{"formula": "NbOIBr₂", "sg": "C2, #5", "xc": "r2SCAN+rVV10", "unit cell volume (20 atoms) [Å³]": 553.2}
{"formula": "NiAu₃In₂", "sg": "P3̄m1, #164", "xc": "HSE06", "unit cell volume [Å³]": 105.7, "number of atoms in the cell": 6, "volume per atom [Å³]": 17.61}
{"formula": "B1 PbTe", "xc": "PBEsol", "unit cell volume [Å³]": 267.3, "number of formula units Z": 4, "volume per atom [Å³]": 33.42}
{"formula": "K₂TlPb", "sg": "I4̄2m, #121", "xc": "r2SCAN+rVV10", "unit cell volume (32 atoms) [Å³]": 1199}
{"formula": "Y2TiVO6", "sg": "P21/c", "xc": "r2SCAN+U", "unit cell volume (Z = 2) [Å³]": 229.4, "volume per atom [Å³]": 11.47}
{"formula": "LaCu₂Ga₃", "sg": "P6/mmm, #191", "xc": "PBEsol", "unit cell volume (Z = 1) [Å³]": 101.4, "volume per atom [Å³]": 16.90}
{"formula": "HfAu₄Ag", "sg": "C2/m, #12", "xc": "PBEsol", "unit cell volume [Å³]": 210.6, "number of atoms in the cell": 12, "volume per atom [Å³]": 17.55}
{"formula": "PtPdCu₂", "sg": "Fm3̄m, #225", "xc": "r2SCAN", "unit cell volume (Z = 4) [Å³]": 215.0}
{"formula": "NbReSi₄", "sg": "C2/m, #12", "xc": "PBE", "unit cell volume (Z = 2) [Å³]": 166.5, "volume per atom [Å³]": 13.87}
{"formula": "HfTiSi₄", "sg": "Pm, #6", "xc": "PBEsol", "unit cell volume (6 atoms) [Å³]": 89.57}
{"formula": "Y₂Mg₂Ti", "sg": "I4/mmm, #139", "xc": "PBEsol", "unit cell volume [Å³]": 244.6, "number of atoms in the cell": 10}
{"formula": "MnFe₂Pt₂Pd₅", "sg": "P4mm, #99", "xc": "PET-OMat-S (machine-learned potential)", "unit cell volume (Z = 1) [Å³]": 145.7}
{"formula": "AsPO2F6", "sg": "P-1", "xc": "rVV10", "unit cell volume [Å³]": 263.4, "number of atoms in the cell": 20, "volume per atom [Å³]": 13.17}
{"formula": "Ti₄Co₃", "sg": "R3̄, #148", "xc": "PET-OMat-S (machine-learned potential)", "unit cell volume (hexagonal axes) [Å³]": 571.2, "number of formula units Z": 6}
{"formula": "Ba3CaAl8", "sg": "R3m", "xc": "r2SCAN", "unit cell volume (hexagonal axes) [Å³]": 884.9, "number of atoms in the cell": 36}
{"formula": "thiospinel CoNi₂S₄", "sg": "Fd3̄m, #227", "xc": "PET-MAD-S 1.6 (machine-learned potential)", "unit cell volume (56 atoms) [Å³]": 809.9, "volume per atom [Å³]": 14.46}